{"formula": "TaSr₂NO₃", "sg": "No. 71", "xc": "PET-OMat-S (machine-learned potential)", "unit cell volume (14 atoms) [Å³]": 210.2}
{"formula": "MgIn", "sg": "P4/mmm", "xc": "PBE", "unit cell volume [Å³]": 47.14, "number of atoms in the cell": 2}
{"formula": "B2 MgLu", "sg": "No. 221", "xc": "PBEsol", "unit cell volume (2 atoms) [Å³]": 49.80}
{"formula": "Lu₂CAt₂", "sg": "No. 164", "xc": "r2SCAN+D3(BJ)", "unit cell volume (Z = 1) [Å³]": 133.1}
{"formula": "Zr₃O₇", "sg": "No. 2", "xc": "r2SCAN+rVV10", "unit cell volume (Z = 8) [Å³]": 964.8, "volume per atom [Å³]": 12.06}
{"formula": "BiCa₂", "sg": "No. 139", "xc": "PBEsol", "unit cell volume (Z = 4) [Å³]": 385.4, "volume per atom [Å³]": 32.12}
{"formula": "AlCdLiTe₃", "sg": "No. 8", "xc": "HSE06", "unit cell volume [Å³]": 379.1, "number of formula units Z": 2}
{"formula": "Fe₂BiTiO₆", "sg": "No. 12", "xc": "PBEsol", "remark": "not the ground state", "unit cell volume (Z = 2) [Å³]": 240.2}